Simulation summary

r²SCAN shifted to the HSE06 gap run on Li₅SbO₄ in No. 11 finished: long-wavelength index of refraction = 1.86, clamped-ion dielectric permittivity ε(∞) = 3.46, refractive index n (λ = 589 nm) = 1.92, zero-frequency electronic birefringence Δn(0) = 0.092, optical anisotropy Δn (589 nm) = 0.112, reciprocal dispersive power = 21
r²SCAN+rVV10 shifted to the HSE06 gap run on C₃₀H₄₀N₂O₂S₄ in No. 2 finished: long-wavelength index of refraction = 2.08, clamped-ion dielectric permittivity ε(∞) = 4.34, zero-frequency electronic birefringence Δn(0) = 0.998, optical anisotropy Δn (589 nm) = 2.052, optical absorption edge at 1 μm⁻¹ (direct transitions only) = 1.58 eV, calculated onset energy in excess of the band gap E_g = 0.01 eV
r²SCAN+rVV10 shifted to the HSE06 gap run on BaB₂Se₄ in No. 9 finished: long-wavelength index of refraction = 2.36, clamped-ion dielectric permittivity ε(∞) = 5.58, refractive index n (λ = 589 nm) = 2.49, zero-frequency electronic birefringence Δn(0) = 0.130, optical anisotropy Δn (589 nm) = 0.144, reciprocal dispersive power = 13
r²SCAN+rVV10 shifted to the HSE06 gap run on C₄H₉CaCl₂N₃O₁₁ in No. 2 finished: long-wavelength index of refraction = 1.66, clamped-ion dielectric permittivity ε(∞) = 2.74, refractive index n (λ = 589 nm) = 1.68, zero-frequency electronic birefringence Δn(0) = 0.219, optical anisotropy Δn (589 nm) = 0.247, reciprocal dispersive power = 36
r²SCAN shifted to the HSE06 gap run on BiScIrO₆ in No. 163 finished: long-wavelength index of refraction = 3.62, clamped-ion dielectric permittivity ε(∞) = 13.1, refractive index n (λ = 589 nm) = 2.23, zero-frequency electronic birefringence Δn(0) = 0.117, optical anisotropy Δn (589 nm) = 1.381, optical absorption edge at 1 μm⁻¹ (direct transitions only) = 0.71 eV
r²SCAN shifted to the HSE06 gap run on BiVO4 in Pnna finished: long-wavelength index of refraction = 2.43, clamped-ion dielectric permittivity ε(∞) = 5.92, refractive index n (λ = 589 nm) = 2.57, zero-frequency electronic birefringence Δn(0) = 0.163, optical anisotropy Δn (589 nm) = 0.202, reciprocal dispersive power = 14; vs observed: BiVO4 (phase not stated): refractive index = 2.45 (single crystal, at 670 nm, mean refractive index)
r²SCAN+rVV10 shifted to the HSE06 gap run on LiSrTeI in No. 166 finished: long-wavelength index of refraction = 2.08, clamped-ion dielectric permittivity ε(∞) = 4.32, refractive index n (λ = 589 nm) = 2.17, zero-frequency electronic birefringence Δn(0) = 0.006, optical anisotropy Δn (589 nm) = 0.010, reciprocal dispersive power = 16
r²SCAN shifted to the HSE06 gap run on RuSbAs in No. 14 finished: long-wavelength index of refraction = 4.33, clamped-ion dielectric permittivity ε(∞) = 18.8, refractive index n (λ = 589 nm) = 4.60, zero-frequency electronic birefringence Δn(0) = 0.704, optical anisotropy Δn (589 nm) = 0.645, optical absorption edge at 1 μm⁻¹ (direct transitions only) = 1.20 eV
r²SCAN+rVV10 shifted to the HSE06 gap run on C₆H₈Be₂F₆N₄ in No. 15 finished: long-wavelength index of refraction = 1.64, clamped-ion dielectric permittivity ε(∞) = 2.68, refractive index n (λ = 589 nm) = 1.66, zero-frequency electronic birefringence Δn(0) = 0.075, optical anisotropy Δn (589 nm) = 0.078, reciprocal dispersive power = 33
r²SCAN shifted to the HSE06 gap run on KV₃O₆(SeO₃)₂ in No. 173 finished: long-wavelength index of refraction = 2.08, clamped-ion dielectric permittivity ε(∞) = 4.35, refractive index n (λ = 589 nm) = 2.17, zero-frequency electronic birefringence Δn(0) = 0.271, optical anisotropy Δn (589 nm) = 0.303, reciprocal dispersive power = 18
r²SCAN shifted to the HSE06 gap + SOC run on Cs₂Zr₇CI₁₈ in No. 148 finished: long-wavelength index of refraction = 3.08, clamped-ion dielectric permittivity ε(∞) = 9.50, refractive index n (λ = 589 nm) = 2.83, zero-frequency electronic birefringence Δn(0) = 0.011, optical anisotropy Δn (589 nm) = 0.048, optical absorption edge at 1 μm⁻¹ (direct transitions only) = 0.41 eV
r²SCAN+U shifted to the HSE06 gap run on Rb3CoF6 in P-1 finished: long-wavelength index of refraction = 1.48, clamped-ion dielectric permittivity ε(∞) = 2.18, refractive index n (λ = 589 nm) = 1.49, zero-frequency electronic birefringence Δn(0) = 0.016, optical anisotropy Δn (589 nm) = 0.018, reciprocal dispersive power = 48